Simulation summary

HgCd₂MgS₄ in P3m1; PET-MAD-S 1.6+D3(BJ) (machine-learned potential); elastic tensor component C44: 12.77 GPa; νH: 0.387; polycrystalline longitudinal sound velocity: 4.050 km s⁻¹; polycrystalline transverse sound velocity: 1.741 km s⁻¹; θD from the mean sound velocity: 201.6 K
Ca2MgZn2 in Immm; DFT (r2SCAN); volume per atom: 25.0 Å^3/atom
wurtzite BAs in P63mc; r2SCAN+SOC; undoped electrical conductivity over relaxation time along the a axis at 900 K: 0.0052 ×10¹⁸ per Ω m s; intrinsic electrical conductivity in the c direction divided by the relaxation time at 900 K: 0.0020 ×10¹⁸ per Ω m s
NiFe₂V₃P₆O₂₄ in P1; r2SCAN+U; elastic modulus c24: -10.3 GPa; elastic modulus c25: 0.7 GPa; elastic modulus c26: -23.3 GPa; elastic modulus c34: -14.4 GPa; elastic modulus c35: -20.1 GPa; elastic modulus c36: -1.5 GPa
GaNaTe₂ in I4̄2d; DFT (r2SCAN); shear modulus of elasticity: 7 GPa; Young's modulus (Y): 19 GPa
Al₂Ga₄InP₇ in R3m; hybrid DFT (HSE06); computed minimum direct energy gap: 2.199 eV
CuPdLa₂Si₄ in Amm2; MN12-SX; electronic DOS in a window of about ±0.2 eV centered on the Fermi energy: 0.214 states/eV per atom
AuAgBr₃ in P1̄; r2SCAN+rVV10; mean Bader charge on silver atoms: 0.54 e; mean Bader charge on gold atoms: 0.44 e; mean Bader charge on bromine atoms: -0.33 e